First-principles data

The complex formed by O at an interstitial site and a Mg-on-Si substitution in beta-Si3N4 was studied in r2SCAN (remark: Mg_Si–O_i can rearrange into a lower defect), where its (-/2-) double acceptor level above the valence band equals 1.16 eV.
A Bi interstitial in Cr4BiRbO14 (space group P21/c) was studied in HSE06 (remark: further charges may be stable), where its (2+/+) double donor level above the valence band equals 1.49 eV, its (2+/+) double donor level below the conduction band equals 1.94 eV, its (+/0) donor level above the valence band equals 2.62 eV and its (+/0) donor level below the conduction band equals 0.80 eV.
Within r2SCAN with HSE06 band edges, H at an interstitial site in TiIn2O5 (space group Pnma) is found to have a (+/0) donor level above the valence band of 3.68 eV and a (+/0) donor level below the conduction band of 0.01 eV.
Within HSE06, an As interstitial in CuMgAs (space group P4/nmm) (remark: further charges may be stable) is found to have a (0/-) acceptor level above the valence band of 0.00 eV and a (0/-) acceptor level below the conduction band of 0.23 eV.
A Li-on-Sr substitution in SrSiO3 (space group P-1) (site 2i at 0.41 0.77 0.35) was studied in r2SCAN with HSE06 band edges (remark: further charges may be stable), where its (0/-) acceptor level above the valence band equals 1.61 eV and its (0/-) acceptor level below the conduction band equals 4.58 eV.
Within r2SCAN, the complex formed by a Nb-on-Zr substitution and a Hf-on-Zr substitution in monoclinic ZrO2 is found to have a (+/0) donor level above the valence band of 3.24 eV and a (0/-) acceptor level above the valence band of 3.71 eV.
Within r2SCAN+rVV10 with HSE06 band edges, a S-on-As substitution in RbGe3As3 (space group Pnma) (site 4c at 0.12 0.25 0.42) is found to have a (+/-) transition level above the valence band of 0.73 eV and a (+/-) transition level below the conduction band of 0.49 eV.
A Ti-on-Al substitution in Al2Si2O7 (space group C2/c) was studied in HSE06, where its (+/0) donor level above the valence band equals 3.24 eV, its (+/0) donor level below the conduction band equals 3.95 eV, its (0/2-) transition level above the valence band equals 6.28 eV and its (0/2-) transition level below the conduction band equals 0.90 eV.
Within HSE06, an O vacancy defect in ordered Sr0.8Ca0.2O (space group I4/m) (site 2b at 0 0 0.5) (remark: further charges may be stable) is found to have a (2+/+) double donor level above the valence band of 2.42 eV, a (2+/+) double donor level below the conduction band of 2.47 eV, a (+/0) donor level above the valence band of 3.90 eV and a (+/0) donor level below the conduction band of 0.99 eV.
Within HSE06, H at an interstitial site in P4ON6 (space group Pnnm) is found to have a (+/-) transition level above the valence band of 3.25 eV and a (+/-) transition level below the conduction band of 2.77 eV.
As on N's site in Mg2AsN3 (space group Cmc21) (site 8b at 0.15 0.19 0.41) was studied in r2SCAN with HSE06 band edges (remark: further charges may be stable), where its (0/2-) transition level above the valence band equals 3.78 eV and its (0/2-) transition level below the conduction band equals 0.32 eV.
The complex formed by a Sc-on-Hf substitution and a N-on-O substitution in monoclinic HfO2 was studied in r2SCAN (remark: N_O–Sc_Hf(+3) has rearranged away from the named sites), where its (3+/2+) triple donor level above the valence band equals 0.64 eV.
Within HSE06, a Cu vacancy defect in SnCdCu2Te2S2 (space group Fmm2) is found to have a (0/-) acceptor level above the valence band of 0.03 eV and a (0/-) acceptor level below the conduction band of 0.53 eV.
An O interstitial in Li2Rb2SiO4 (space group P-1) was studied in r2SCAN with HSE06 band edges, where its (+/0) donor level above the valence band equals 0.82 eV, its (+/0) donor level below the conduction band equals 4.91 eV, its (0/-) acceptor level above the valence band equals 3.36 eV, its (0/-) acceptor level below the conduction band equals 2.37 eV, its (-/2-) double acceptor level above the valence band equals 3.78 eV and its (-/2-) double acceptor level below the conduction band equals 1.95 eV.
Within HSE06, a Sr-on-Cs substitution in ZrCs2F6 (space group P-3m1) (remark: further charges may be stable) is found to have a (+/0) donor level above the valence band of 8.27 eV, a (+/0) donor level below the conduction band of 0.95 eV, a (0/-) acceptor level above the valence band of 8.79 eV and a (0/-) acceptor level below the conduction band of 0.43 eV.
Within r2SCAN with HSE06 band edges, an Al-on-Mg substitution in chalcopyrite SnMgP2 is found to have a (+/0) donor level above the valence band of 2.07 eV and a (+/0) donor level below the conduction band of 0.03 eV.
A Ba vacancy defect in rock-salt BaTe was studied in r2SCAN+rVV10 with HSE06 band edges, where its (-/2-) double acceptor level above the valence band equals 0.77 eV and its (-/2-) double acceptor level below the conduction band equals 1.54 eV.
Within r2SCAN with HSE06 band edges, a Se vacancy defect in YSeF (space group P21/m) (site 2e at 0.16 0.25 0.99) (remark: further charges may be stable) is found to have a (2+/+) double donor level above the valence band of 2.21 eV and a (2+/+) double donor level below the conduction band of 0.84 eV.
Within r2SCAN with HSE06 band edges, an In vacancy defect in chalcopyrite InAgS2 (space group I-42d) (remark: further charges may be stable) is found to have a (-/2-) double acceptor level above the valence band of 1.24 eV, a (-/2-) double acceptor level below the conduction band of 0.23 eV, a (2-/3-) triple acceptor level above the valence band of 1.38 eV and a (2-/3-) triple acceptor level below the conduction band of 0.09 eV.
As on Si's site in BaSiF6 (space group R-3m) was studied in r2SCAN with HSE06 band edges (remark: further charges may be stable), where its (0/-) acceptor level above the valence band equals 5.45 eV, its (0/-) acceptor level below the conduction band equals 4.71 eV, its (-/3-) transition level above the valence band equals 8.73 eV and its (-/3-) transition level below the conduction band equals 1.43 eV.
Within HSE06, a H interstitial in CsOH·3H2O (space group P21/c) is found to have a (+/-) transition level above the valence band of 4.62 eV and a (+/-) transition level below the conduction band of 1.89 eV.
A F vacancy defect in Pr4Na5Si4O16F (space group I-4) was studied in DD-RSH-CAM (remark: 4f levels left out), where its (+/0) donor level above the valence band equals 6.30 eV, its (+/0) donor level below the conduction band equals 2.04 eV, its (0/-) acceptor level above the valence band equals 7.11 eV and its (0/-) acceptor level below the conduction band equals 1.23 eV.
Within HSE06, the complex formed by an Y-on-Ge substitution and an Al-on-Ge substitution in alpha-quartz GeO2 (space group P3121) (remark: Al_Ge–Y_Ge can rearrange into a lower defect) is found to have a (0/-) acceptor level above the valence band of 2.81 eV, a (0/-) acceptor level below the conduction band of 2.66 eV, a (-/2-) double acceptor level above the valence band of 3.04 eV and a (-/2-) double acceptor level below the conduction band of 2.42 eV.
Within r2SCAN+rVV10 with HSE06 band edges, Cd on Se's site in Mg2Cd3Se5 (space group I-4m2) (site 2c at 0 0.5 0.25) is found to have a (2+/+) double donor level above the valence band of 1.43 eV, a (2+/+) double donor level below the conduction band of 0.83 eV, a (+/0) donor level above the valence band of 1.54 eV and a (+/0) donor level below the conduction band of 0.72 eV.
N vacancy in C6H5Cu2N5 (space group P21/c) (site 4e at 0.36 0.67 0.88) was studied in HSE06, where its (0/-) acceptor level above the valence band equals 2.23 eV and its (0/-) acceptor level below the conduction band equals 0.77 eV.
An O interstitial in A-type La2O3 was studied in PBE0 (remark: the host may rearrange around O_i(+2)), where its (2+/0) transition level above the valence band equals 1.20 eV.
Within HSE06, an Al vacancy defect in Al2CuAgS4 (space group I-42m) is found to have a (+/0) donor level above the valence band of 0.17 eV, a (+/0) donor level below the conduction band of 2.41 eV, a (2-/3-) triple acceptor level above the valence band of 1.43 eV and a (2-/3-) triple acceptor level below the conduction band of 1.15 eV.
A Ba-on-K substitution in K2ZrB2O6 (space group R-3m) was studied in r2SCAN with HSE06 band edges (remark: further charges may be stable), where its (+/0) donor level above the valence band equals 4.41 eV and its (+/0) donor level below the conduction band equals 0.89 eV.
Within HSE06, H at an interstitial site in AlBeLa3S7 (space group P63) is found to have a (+/-) transition level above the valence band of 1.81 eV and a (+/-) transition level below the conduction band of 1.20 eV.
Within r2SCAN with HSE06 band edges, a C-on-O substitution in Ta3La2O8S2 (space group Pnnm) (site 4g at 0.13 0.55 0) (remark: further charges may be stable) is found to have a (-/2-) double acceptor level above the valence band of 0.78 eV and a (-/2-) double acceptor level below the conduction band of 1.02 eV.
B on Sn's site in antifluorite Mg2Sn (space group Fm-3m) was studied in r2SCAN with HSE06 band edges, where its (0/-) acceptor level above the valence band equals 0.01 eV and its (0/-) acceptor level below the conduction band equals 0.18 eV.
A Te interstitial in GeTe2O6 (space group P21/c) was studied in HSE06 (remark: further charges may be stable), where its (0/2-) transition level above the valence band equals 4.93 eV and its (0/2-) transition level below the conduction band equals 0.45 eV.